Simulation summary

With PBEsol+DMFT, we obtain for hexagonal TiMgGa [P63/mmc] a Sommerfeld parameter γ of 4.761 mJ/(mol K²). Calculations on Hf3NbCN2 [Imm2] with PBEsol+DMFT yield a Sommerfeld parameter γ of 6.951 mJ/(mol K²). With PBEsol+DMFT, we obtain for a (10-10) slab of hexagonal Ni7Cu2 [P-62m] (film thickness 11.7 Å) a Sommerfeld parameter γ of 202.14 mJ/(mol K²). With PBEsol+DMFT, we obtain for trigonal W2TiSiC4 [P3m1] ((0001)-plane biaxial strain: +2%, cell clamped out of plane) a Sommerfeld parameter γ of 12.064 mJ/(mol K²). Calculations on orthorhombic BaCuSO [Pmmm] (uniaxial [001] strain of +1.5%) with PBEsol+DMFT yield a Sommerfeld parameter γ of 4.632 mJ/(mol K²). Calculations on orthorhombic ordered VS0.5Se1.5 [Pmn21] with PBEsol+DMFT yield a Sommerfeld parameter γ of 15.102 mJ/(mol K²). With PBEsol+DMFT, we obtain for a (101) slab of tetragonal CrIr [P4/mmm] (film thickness 4.3 Å) a Sommerfeld parameter γ of 5.416 mJ/(mol K²). Calculations on tetragonal Co8Pt [I4/mmm] (uniaxial [110] strain of +1%) with PBEsol+DMFT yield a Sommerfeld parameter γ of 114.48 mJ/(mol K²).